formula & symmetry & system & expt. & method & remark & result \\
\hline
ThSi2-type plutonium disilicide & - & - & - & r2SCAN & - & ε$_2$^inter(3 eV) 14; ε$_2$^inter(5 eV) 12 \\
Nb$_2$RhAu & P4/mmm, tetragonal & - & - & r2SCAN & metallic, and in good metals electrons carry most of the heat & B/G 2.25; longitudinal elastic wave velocity (v$_l$) 5.32 km/s; transverse elastic wave velocity v$_t$ 2.81 km/s; v$_m$ 3.14 km/s; Debye temp. 369 K; amorphous limit of the lattice thermal conductivity 0.95 W m⁻¹ K⁻¹ \\
V$_2$Ni$_9$Ag & P4/mmm, tetragonal & - & - & r2SCAN & - & V–Ni nearest-neighbor distance 2.40 Å; d$_{NN}$(Ni–Ni) 2.46 Å; Ni–Ag nearest-neighbor distance 2.52 Å \\
NbW2Mo & Immm & - & - & r2SCAN & - & bandgap calculated with spin–orbit coupling (SOC) 0.00 eV \\
hafnium indium carbide MAX phase & P6$_3$/mmc, hexagonal & - & - & r2SCAN & - & N_5d(E$_F$) of Hf in states/(eV·Hf atom) 0.37; N_5s(E$_F$) of In in states/(eV·In atom) 0.029; N_5p(E$_F$) of In in states/(eV·In atom) 0.10; N_2p(E$_F$) of C in states/(eV·C atom) 0.028 \\
Ag$_6$MnGeS$_8$ & F$\bar{4}$3m, cubic & - & - & r2SCAN & - & Mn–S nearest-neighbor distance 2.16 Å; Ge–S nearest-neighbor distance 2.23 Å; Ag–S nearest-neighbor distance 2.49 Å \\
Al$_2$VBr$_8$ & C2/c, monoclinic & - & - & r2SCAN+U+rVV10 & - & electron occupation of the 3p subshell per aluminum atom 1.6; electron occupation of the 3d subshell per vanadium atom 3.7; VBM-referenced center of mass of the occupied V 3d partial DOS -0.70 eV; electron occupation of the 4p subshell per bromine atom 5.4; VBM-referenced center of mass of the occupied Br 4p partial DOS -2.65 eV \\
Hf$_3$Pt$_4$Bi$_2$Sb$_2$ & I$\bar{4}$2m, tetragonal & - & - & r2SCAN & - & ΔE$_{hull}$ 21 meV per atom; cohesive energy 5.52 eV/atom; mass per unit volume 12.6 g/cm^3; E$_{form}$ (SOC) -0.809 eV/atom \\
NaCl-type hafnium carbide & - & - & bulk modulus = 241 GPa (298 K) & BEEF-vdW & - & bulk modulus K 241 GPa \\
In$_4$BiSb$_2$Se & I$\bar{4}$2m, tetragonal & (100)-plane biaxial strain: +2% & - & r2SCAN & - & wavenumber of the lowest-lying optical phonon at the Brillouin zone centre (negative if imaginary) 34.52 cm⁻¹ \\
PtGa$_4$ & Im$\bar{3}$m, cubic & - & - & r2SCAN, from the Fermi surface & - & ⟨ω$_p$⟩ 7.79 eV \\
MgPb$_3$S$_3$Se & R3m, rhombohedral & (0001)-plane biaxial strain: +1.5% & - & PBEsol & - & volume 25 Å^3/atom \\
RaSrMnAmO6 & F-43m & - & - & HSE06 & - & largest unsigned sphere-projected magnetic moment among americium sites 4.51 μB; largest unsigned sphere-projected magnetic moment among manganese sites 2.73 μB \\
La$_4$Te$_3$S$_4$ & C2/m, monoclinic & electrons & - & r2SCAN+SOC & - & maximum power factor per unit relaxation time (PF/τ) at 300 K 37 ×10¹⁰ W/(m K² s); maximum power factor per unit relaxation time (PF/τ) at 600 K 53 ×10¹⁰ W/(m K² s); maximum power factor per unit relaxation time (PF/τ) at 900 K 59 ×10¹⁰ W/(m K² s) \\
6H-silicon carbide & P6$_3$mc, hexagonal & (0001)-plane biaxial strain: +1.6% & - & GFN1-xTB (tight binding) & - & strain energy 8.615 meV per atom; mean in-plane stress σ$_∥$ (positive = tensile) 7.442 GPa \\
Ca$_2$PN$_3$ & Cmc2$_1$, orthorhombic & - & - & G0W0+BSE & - & binding energy of the first direct exciton 0.570 eV; 589 nm refractive index with excitonic contributions included 2.165 \\